Calculated properties

ordered ScHf0.5Zr0.5N2 (P2/m, #10) by DFT (r2SCAN) → nearest neighbours (Hf–N) 2.24 Å, nearest neighbours (Sc–N) 2.26 Å, nearest neighbours (Zr–N) 2.27 Å
SrAu3Ge (P4/nmm, #129), (100) facet, outermost layer a half-occupied layer of SrAuGe, subsurface 2 Au by DFT (r2SCAN) → tensile surface stress averaged over directions 0.5 N/m
Pb2Hg4Se3S3 (P1), +3% biaxial strain in the (001) plane by DFT-PBEsol → lowest optical phonon at the zone centre (negative if imaginary) 16.73 cm⁻¹, mean electronic relative permittivity 9.420, long-wavelength refractive index (mean over directions) 3.069
Li3Zn2SbO6 (C2/m), Mg on Li's site, site 4g at 0 0.33 0, in the growth that favours it most by r2SCAN with HSE06 band edges (remark: further charges may be stable) → formation energy with Fermi level in mid gap -0.21 eV
Sr2InTiS5 (Cmc2_1, #36) by r2SCAN and HSE06 (remark: signs depend on the cell's orientation) → piezoelectric stress coefficient (e15) 0.20 C/m², piezoelectric stress coefficient (e24) 0.17 C/m², piezoelectric stress coefficient (e31) 0.19 C/m², piezoelectric stress coefficient (e32) 0.32 C/m², piezoelectric stress coefficient (e33) 0.69 C/m²
MgFeIrO6 (P-31c) by hybrid DFT (HSE06) → theoretical gap of one spin 1.07 eV
PdSO4 (palladium sulfate) (C2/c, #15) by DFT (r2SCAN) → energy above hull 9 meV/atom, cohesive energy 4.13 eV/atom, density 3.94 g/cm³
NiAsS (nickel arsenic sulfide) (P2_1/c, #14) by DFT (r2SCAN) → nearest neighbours (Ni–S) 2.29 Å, nearest neighbours (As–S) 2.32 Å
Hg2Zn4S5Se (R3m, #160), (0001) in-plane biaxial strain of -1% by Stillinger-Weber (force field) → lowest optical phonon at the zone centre (negative if imaginary) 31.69 cm⁻¹
Ho8CoIn3 (P6_3mc, #186) by DFT (r2SCAN) → volume 26.4 Å³ per atom
cubic spinel magnesium manganite (Fd-3m, #227) by DFT-PBEsol → magnetic moment 1.09 μB per atom; vs measured: MgMn2O4 (phase not stated): saturation moment per atom 0.029 μB (4.2 K, approximate)
PdPt6Cu5 (P2/m, #10) by DFT (r2SCAN) → unscreened plasma energy of free electrons 5.16 eV, least unscreened plasma energy over polarisations 4.24 eV, plasmonic quality −ε1/ε2 at 633 nm 0.80, sunlight absorbed by an opaque piece 27 %, daylight through a 10 nm film 24 %, width of hyperbolic range 0.00 eV
ScGaO3 (C2/c, #15) by MACE-MPA-0 (machine-learned potential) (remark: without LO-TO splitting) → highest zone-center phonon 689 cm⁻¹
AgBSe2 (I-42d) by GW (G0W0 from r2SCAN) → theoretical band gap 2.81 eV
Ac2Pu2O7 (Fd-3m, #227) by DFT (r2SCAN) → sizes of spin moments (with spin-orbit coupling, Pu) 3.39 μB, net spin moment (with spin-orbit coupling) 3.84 μB per formula unit
Li4HfS4 (I-42m, #121) by hybrid DFT (HSE06) (remark: without LO-TO splitting) → highest zone-center phonon 447 cm⁻¹